Computed values

Task: estimate the r²SCAN result for the gold indium gallium telluride Au2InGaTe4 (I-42m).
Answer: density of states within about 0.2 eV of the Fermi level 0.040 states/eV per atom

Q: What does vdW-DF give for intermetallic Cu7Ga (Fm-3m) (remark: doubtful: the k-mesh, or the interpolation on it, may be too coarse)?
A: The density of states within about 0.2 eV of the Fermi level is 0.248 states/eV per atom.

Q: What does r2SCAN+rVV10 give for intermetallic CoCu (P-3m1) (under 10 GPa)?
A: The density of states within about 0.2 eV of the Fermi level is 0.575 states/eV per atom, the spin polarisation near the Fermi level is -54.34 % and the largest spin moment on one atom is 1.828 μB.

Task: estimate the GGA-PBEsol result for Sn3Si2C3 (Fmm2) (in the Ge3Si2C3 lattice).
Answer: density of states within about 0.2 eV of the Fermi level 0.109 states/eV per atom

Task: estimate the r²SCAN result for the lanthanum aluminum silicide La2AlSi (Amm2).
Answer: density of states within about 0.2 eV of the Fermi level 0.859 states/eV per atom, mean Fermi velocity 2.653 10⁵ m/s, Drude plasma energy (mean over directions) 2.842 eV and resistivity times mean free path, ρλ (mean over directions) 19.82 10⁻¹⁶ Ω m²

Q: What does rSCAN give for intermetallic RuPd3Co2 (P3m1)?
A: The density of states within about 0.2 eV of the Fermi level is 1.249 states/eV per atom, the spin polarisation near the Fermi level is -21.58 % and the largest spin moment on one atom is 2.238 μB.

Task: estimate the GGA-PBEsol result for CdSb2 (I4122) (+1.5% biaxial strain in the (110) plane, other dimensions held).
Answer: density of states within about 0.2 eV of the Fermi level 0.156 states/eV per atom, energy relative to the unstrained cell 3.827 meV/atom and mean in-plane stress, positive in tension 1.270 GPa

Q: What does HSE give for TiAl7 (Fm-3m) (-1% biaxial strain in the (001) plane)?
A: The density of states within about 0.2 eV of the Fermi level is 0.540 states/eV per atom, the energy relative to the unstrained cell is 0.535 meV/atom and the mean in-plane stress, positive in tension is -1.023 GPa.

Task: estimate the GGA-PBEsol result for the (100) face of intermetallic Fe2Pt3 (Fdd2) (4.6 Å thick film).
Answer: density of states within about 0.2 eV of the Fermi level 0.935 states/eV per atom, spin polarisation near the Fermi level -52.74 % and largest spin moment on one atom 3.146 μB

Task: estimate the rev-vdW-DF2 result for RbVOI4 (C2/m).
Answer: density of states within about 0.2 eV of the Fermi level 0.562 states/eV per atom, spin polarisation near the Fermi level 56.98 % and largest spin moment on one atom 0.719 μB

Q: What does mBEEF give for Ti5VAu2 (P-4m2)?
A: The density of states within about 0.2 eV of the Fermi level is 0.756 states/eV per atom.

Task: estimate the DFT-LDA result for the aluminum telluride Al2Te3 (C2/c).
Answer: density of states within about 0.2 eV of the Fermi level 0.321 states/eV per atom

Task: estimate the rSCAN result for intermetallic Sc2AuAl3 (R-3m).
Answer: density of states within about 0.2 eV of the Fermi level 0.735 states/eV per atom

Task: estimate the GGA-PBEsol result for the chromium tantalum niobium nitride CrTa2NbN4 (R3m) (remark: doubtful: this method may have relaxed the cell to another structure than the given one).
Answer: density of states within about 0.2 eV of the Fermi level 0.380 states/eV per atom, spin polarisation near the Fermi level -38.30 % and largest spin moment on one atom 0.321 μB

Q: What does GGA-PBEsol give for intermetallic Zr4W (I4/m) (in the Ti4W lattice)?
A: The density of states within about 0.2 eV of the Fermi level is 1.078 states/eV per atom.

Task: estimate the HSE result for Sn2Si2CGe3 (Cmm2) (+1.5% shear strain between [001] and [010]).
Answer: density of states within about 0.2 eV of the Fermi level 0.057 states/eV per atom

Task: estimate the r²SCAN result for the thallium gallium aluminum antimonide Tl3GaAlSb5 (Imm2) (in the In3GaAlSb5 lattice).
Answer: density of states within about 0.2 eV of the Fermi level 0.030 states/eV per atom

Task: estimate the GGA-PBEsol result for Ag4Cu3Al (I4/mmm) (+1.2% uniaxial strain along [001]).
Answer: density of states within about 0.2 eV of the Fermi level 0.289 states/eV per atom, energy relative to the unstrained cell 0.433 meV/atom and uniaxial stress, positive in tension 0.815 GPa

Task: estimate the vdW-DF-cx result for WMoSi3C5 (R3m) (-4.5% equibiaxial strain in (0001), other strain components zero).
Answer: density of states within about 0.2 eV of the Fermi level 0.392 states/eV per atom

Task: estimate the GGA-PBEsol result for ε-TiO.
Answer: density of states within about 0.2 eV of the Fermi level 0.152 states/eV per atom

Task: estimate the r²SCAN result for TiSTe (P-3m1) ((0001) biaxial strain, ε = -4.5%).
Answer: density of states within about 0.2 eV of the Fermi level 0.468 states/eV per atom

Task: estimate the HSE result for the (11-20) face of strontium palladium phosphide SrPdP (P-6m2) (6.1 Å thick film).
Answer: density of states within about 0.2 eV of the Fermi level 0.617 states/eV per atom

Task: estimate the MS2 result for the yttrium aluminum oxide Y3AlO (Pm-3m).
Answer: density of states within about 0.2 eV of the Fermi level 0.582 states/eV per atom

Q: What does r2SCAN+D4 give for the gold arsenide AuAs (Cmcm)?
A: The density of states within about 0.2 eV of the Fermi level is 0.335 states/eV per atom and the mean Fermi velocity is 6.821 10⁵ m/s.

Q: What does GGA-PBEsol give for the (010) face of silver telluride Ag2Te3 (Immm) (13.0 Å thick film) (remark: doubtful)?
A: The density of states within about 0.2 eV of the Fermi level is 0.299 states/eV per atom.

Q: What does WC give for intermetallic CaCuAl (P4/nmm)?
A: The density of states within about 0.2 eV of the Fermi level is 0.522 states/eV per atom.

Q: What does GGA-PBEsol give for TaWAs2 (Imm2) (on the lattice of TaNbAs2)?
A: The density of states within about 0.2 eV of the Fermi level is 0.389 states/eV per atom and the mean Fermi velocity is 4.663 10⁵ m/s.

Task: estimate the HSE result for Ba4PtSeI2 (P2/m).
Answer: density of states within about 0.2 eV of the Fermi level 0.425 states/eV per atom

Q: What does GGA-PBEsol give for the iron hafnium silicide Fe4HfSi3 (P4/mmm) ((001) biaxial strain, ε = -3%) (remark: doubtful: the average over energy may be far from the value at the Fermi level itself, and can even change the other way)?
A: The density of states within about 0.2 eV of the Fermi level is 0.367 states/eV per atom.

Q: What does HSE give for La2Pd6P (R-3m)?
A: The density of states within about 0.2 eV of the Fermi level is 0.392 states/eV per atom.

Q: What does HSE give for the (110) face of intermetallic Sc4HfRu (P4/mmm) (9.0 Å thick film)?
A: The density of states within about 0.2 eV of the Fermi level is 0.794 states/eV per atom.

Q: What does DFT-LDA give for the strontium barium copper arsenide SrBaCu2As2 (P-3m1)?
A: The density of states within about 0.2 eV of the Fermi level is 0.169 states/eV per atom.